At the r²SCAN+DMFT at 600 K with a fixed double counting level, orthorhombic Mg₃Fe₄Pd₆ZnAl₆ (Pmmm) (double counting: fixed, bands: r2scan, kelvin: 600) shows a share of the density of states projected onto magnetic ions at the poorer gap edge in dynamical mean-field theory (0 if there is no gap or a wide band sets it) of 0.00 %.

At the r2SCAN level, hexagonal silver bismuth vanadium sulfide (Ag₂BiV₃S₆) (P-62m) shows an electric field gradient V_zz at Ag of -6.60 ×10²¹ V/m², a quadrupole asymmetry parameter for silver of 0.19, an electric field gradient V_zz at Bi of 110 ×10²¹ V/m², a quadrupole asymmetry parameter for bismuth of 0.06, a magnitude of e²qQ/h at the Bi site of 1119 MHz and a highest ν_NQR(Bi) of 186 MHz.

At the r2SCAN level, tetragonal titanium vanadium silicide (Ti₄VSi₃) (I4/mcm) shows a reflectance dip wavelength of 660 nm and a reflectance at the dip of 46 %.

At the r2SCAN level, the O 1s core level of delafossite CuAlO2 (R-3m) (reference: IrO2, in space group 136) shows a binding energy E_B (E_VBM = 0) of 530.65 eV, a binding energy shift ΔE_B of 0.65 eV, an initial-state contribution to the core-level shift of -1.38 eV and a final-state contribution to the CLS of 2.03 eV.

According to r²SCAN+U+rVV10, rhombohedral Cs₄MnSb₂Br₁₂ (R-3m) has a mean net atomic charge of Cs from Bader analysis of 0.87 e, a mean net atomic charge of Mn from Bader analysis of 1.35 e, a mean net atomic charge of Sb from Bader analysis of 1.42 e and a mean net atomic charge of Br from Bader analysis of -0.64 e.

According to r²SCAN+D4, rhombohedral GaGeSe (R-3m) has an E_form of -0.45 eV/atom.

According to r2SCAN, RbScSiO4 (P21/m) has a magnitude of e²qQ/h at the Sc site of 19.1 MHz, a highest ν_NQR(Sc) of 3.96 MHz, an electric field gradient V_zz at Si of -2.40 ×10²¹ V/m² and a quadrupole asymmetry parameter for silicon of 0.84.

At the PBEsol level, orthorhombic francium sodium iodide (FrNa₃I₄) (Cmmm) shows a mean high-frequency relative permittivity of 3.372 and a zero-frequency electronic refractive index (directional average) of 1.836.

According to HSE06, the Co_Pt defect in tetragonal Pt-Ni-Cu-Al compound PtNi₃CuAl₃ (P4mm) (on 1 of 4 sublattice sites) has a density of states within about 0.4 eV of the Fermi energy of 0.306 states/eV per atom.

According to r2SCAN, the V_P× defect in hexagonal Nb₄GaC₂P (P-6m2) (in the phosphorus-rich limit) has an energy of formation with atoms fixed at their unrelaxed positions of 3.05 eV and a net moment change of 0.0 μ_B.

According to r2SCAN, a dilute solid solution of manganese in hexagonal Ca-Pt compound CaPt₂ (P6₃/mmc) (remark: it replaces Pt; with a chemical potential of -0.75 eV for the replaced atom) has an enthalpy of dissolution of the solute from its elemental form of -0.67 eV.

According to r²SCAN with HSE06 band edges, O vacancy in NaBaP3O9 (P212121) (site 4a at 0.18 0.69 0.13, in the growth that favours it most) (remark: further charges may be stable) has a formation energy at the VBM for charge state +2 of -4.07 eV, a formation energy at the VBM for charge state +1 of -1.03 eV and a formation energy at the VBM for charge state 0 of 1.16 eV.